{"formula": "monoclinic SnGeSe2", "sg": "Cm", "xc": "DFT (LDA)", "unit-cell volume [Å³]": 448.4, "number of formula units Z": 4, "volume per atom [Å³]": 28.03}
{"formula": "tetragonal Ga2PdHf2", "sg": "P4/mbm", "xc": "DFT-r2SCAN", "unit-cell volume [Å³]": 174.7, "number of atoms in the cell": 10, "volume per atom [Å³]": 17.47}
{"formula": "tetragonal AlGaSb2", "sg": "P-4m2", "xc": "r2SCAN+rVV10", "unit-cell volume (4 atoms) [Å³]": 115.3}
{"formula": "monoclinic Sn2IrMn2Sc3Ge", "sg": "Pm", "xc": "DFT-PBEsol", "unit-cell volume [Å³]": 161.3, "number of formula units Z": 1, "volume per atom [Å³]": 17.93}
{"formula": "t-Te", "xc": "PBEsol+D3(BJ)", "unit-cell volume [Å³]": 93.53, "number of atoms in the cell": 3}
{"formula": "tetragonal GaVRu2", "sg": "P4/mmm", "xc": "DFT-r2SCAN", "unit-cell volume (4 atoms) [Å³]": 53.52}
{"formula": "rhombohedral AlRh2Fe2", "sg": "R-3m", "xc": "DFT-r2SCAN", "unit-cell volume (hexagonal axes) [Å³]": 197.4, "number of atoms in the cell": 15, "volume per atom [Å³]": 13.16}
{"formula": "KGdSiTe4", "sg": "Pnma", "xc": "DFT-r2SCAN", "unit-cell volume (28 atoms) [Å³]": 1065}
{"formula": "monoclinic BiGa2SbS4", "sg": "P2", "xc": "DFT-r2SCAN", "unit-cell volume (8 atoms) [Å³]": 177.9, "volume per atom [Å³]": 22.24}
{"formula": "Cr2NiPt", "sg": "I4/mmm", "xc": "DFT-PBE", "unit-cell volume (8 atoms) [Å³]": 103.2}
{"formula": "orthorhombic Ag3Re5", "sg": "Cmm2", "xc": "DFT-PBEsol", "unit-cell volume (16 atoms) [Å³]": 246.8}
{"formula": "tetragonal Ga3ZnLa", "sg": "I-4m2", "xc": "DFT-r2SCAN", "unit-cell volume (Z = 2) [Å³]": 198.1}
{"formula": "monoclinic Sn3GeO8", "sg": "P2/m", "xc": "DFT-PBE", "unit-cell volume [Å³]": 142.6, "number of formula units Z": 1}
{"formula": "orthorhombic PtCoGeSi", "sg": "Pmn21", "xc": "DFT-r2SCAN", "unit-cell volume [Å³]": 112.1, "number of atoms in the cell": 8, "volume per atom [Å³]": 14.01}
{"formula": "triclinic SnSiGe2O8", "sg": "P-1", "xc": "DFT-PBE", "unit-cell volume [Å³]": 111.0, "number of atoms in the cell": 12}
{"formula": "tetragonal GaZn2NaTe4", "sg": "I-42m", "xc": "r2SCANh", "unit-cell volume (16 atoms) [Å³]": 497.6}